Calculated properties

Crystal & Method & Remark & Result \\
\hline
amorphous 95.3ZrO$_{2}$–4.7Ta$_{2}$O$_{5}$ (mol%) & r2SCAN+rVV10 & a learned potential made the glass; this method failed its lab check; its conductivities tend to be low & thermal conductivity at 600 K from Allen-Feldman theory 1.22 W/(m·K) \\
amorphous 67.5HfO$_{2}$–13.2Al$_{2}$O$_{3}$–9.9Y$_{2}$O$_{3}$–9.3La$_{2}$O$_{3}$ (mol%) & r2SCAN+rVV10 & a learned potential made the glass; this method failed its lab check; its conductivities tend to be low & thermal conductivity at 600 K from Allen-Feldman theory 0.931 W/(m·K) \\
a-Ag$_{11}$Te$_{89}$ & r2SCAN+rVV10 & a learned potential made the glass; this method failed its lab check; its conductivities tend to be low & thermal conductivity at 100 K from Allen-Feldman theory 0.155 W/(m·K); thermal conductivity at 150 K from Allen-Feldman theory 0.160 W/(m·K); thermal conductivity at 200 K from Allen-Feldman theory 0.163 W/(m·K); thermal conductivity at 250 K from Allen-Feldman theory 0.164 W/(m·K); thermal conductivity at 400 K from Allen-Feldman theory 0.165 W/(m·K); thermal conductivity at 500 K from Allen-Feldman theory 0.165 W/(m·K) \\
amorphous 43.9Ga$_{2}$O$_{3}$–41.7SnO$_{2}$–14.4HfO$_{2}$ (mol%) & r2SCAN+rVV10 & a learned potential made the glass; this method failed its lab check; its conductivities tend to be low & thermal conductivity at 100 K from Allen-Feldman theory 0.441 W/(m·K); thermal conductivity at 150 K from Allen-Feldman theory 0.599 W/(m·K); thermal conductivity at 200 K from Allen-Feldman theory 0.710 W/(m·K); thermal conductivity at 250 K from Allen-Feldman theory 0.789 W/(m·K); thermal conductivity at 400 K from Allen-Feldman theory 0.914 W/(m·K); thermal conductivity at 500 K from Allen-Feldman theory 0.953 W/(m·K) \\
a-Hf$_{0.87}$Si$_{0.13}$O$_{1.797}$N$_{0.135}$ & r2SCAN+rVV10 & a learned potential made the glass; this method failed its lab check; its conductivities tend to be low & thermal conductivity at 100 K from Allen-Feldman theory 0.386 W/(m·K); thermal conductivity at 150 K from Allen-Feldman theory 0.530 W/(m·K); thermal conductivity at 200 K from Allen-Feldman theory 0.640 W/(m·K); thermal conductivity at 250 K from Allen-Feldman theory 0.722 W/(m·K); thermal conductivity at 400 K from Allen-Feldman theory 0.856 W/(m·K); thermal conductivity at 500 K from Allen-Feldman theory 0.899 W/(m·K) \\
amorphous 70.9In$_{2}$O$_{3}$–29.1SnO$_{2}$ (mol%) & r2SCAN+rVV10 & a learned potential made the glass; this method failed its lab check; its conductivities tend to be low & thermal conductivity at 100 K from Allen-Feldman theory 0.449 W/(m·K); thermal conductivity at 150 K from Allen-Feldman theory 0.591 W/(m·K); thermal conductivity at 200 K from Allen-Feldman theory 0.690 W/(m·K); thermal conductivity at 250 K from Allen-Feldman theory 0.758 W/(m·K); thermal conductivity at 400 K from Allen-Feldman theory 0.859 W/(m·K); thermal conductivity at 500 K from Allen-Feldman theory 0.889 W/(m·K) \\
amorphous Zr85Ba15 oxynitride with 20% N & r2SCAN+rVV10 & a learned potential made the glass; this method failed its lab check; its conductivities tend to be low & thermal conductivity at 600 K from Allen-Feldman theory 0.984 W/(m·K) \\
amorphous 66.7In$_{2}$O$_{3}$–33.3SiO$_{2}$ (mol%) & r2SCAN+rVV10 & a learned potential made the glass; this method failed its lab check; its conductivities tend to be low & thermal conductivity at 600 K from Allen-Feldman theory 0.760 W/(m·K) \\
a-Hf$_{0.62}$Zr$_{0.38}$O$_{0.858}$N$_{0.761}$ & r2SCAN+rVV10 & a learned potential made the glass; this method failed its lab check; its conductivities tend to be low & thermal conductivity at 600 K from Allen-Feldman theory 0.990 W/(m·K) \\
a-Hf$_{0.59}$La$_{0.32}$Sr$_{0.09}$O$_{1.065}$N$_{0.457}$ & r2SCAN+rVV10 & a learned potential made the glass; this method failed its lab check; its conductivities tend to be low & thermal conductivity at 100 K from Allen-Feldman theory 0.394 W/(m·K); thermal conductivity at 150 K from Allen-Feldman theory 0.518 W/(m·K); thermal conductivity at 200 K from Allen-Feldman theory 0.607 W/(m·K); thermal conductivity at 250 K from Allen-Feldman theory 0.669 W/(m·K); thermal conductivity at 400 K from Allen-Feldman theory 0.766 W/(m·K); thermal conductivity at 500 K from Allen-Feldman theory 0.796 W/(m·K) \\
amorphous 71.4SiO$_{2}$–9.9Al$_{2}$O$_{3}$–12.1TiO$_{2}$–6.6ZrO$_{2}$ (mol%) & r2SCAN+rVV10 & a learned potential made the glass; this method failed its lab check; its conductivities tend to be low & thermal conductivity at 100 K from Allen-Feldman theory 0.442 W/(m·K); thermal conductivity at 150 K from Allen-Feldman theory 0.608 W/(m·K); thermal conductivity at 200 K from Allen-Feldman theory 0.723 W/(m·K); thermal conductivity at 250 K from Allen-Feldman theory 0.805 W/(m·K); thermal conductivity at 400 K from Allen-Feldman theory 0.954 W/(m·K); thermal conductivity at 500 K from Allen-Feldman theory 1.01 W/(m·K) \\
an amorphous solid of 10.0% Ga, 15.0% Ge, 75.0% Se by atoms & r2SCAN+rVV10 & a learned potential made the glass; this method failed its lab check; its conductivities tend to be low & thermal conductivity at 100 K from Allen-Feldman theory 0.124 W/(m·K); thermal conductivity at 150 K from Allen-Feldman theory 0.132 W/(m·K); thermal conductivity at 200 K from Allen-Feldman theory 0.135 W/(m·K); thermal conductivity at 250 K from Allen-Feldman theory 0.137 W/(m·K); thermal conductivity at 400 K from Allen-Feldman theory 0.139 W/(m·K); thermal conductivity at 500 K from Allen-Feldman theory 0.140 W/(m·K) \\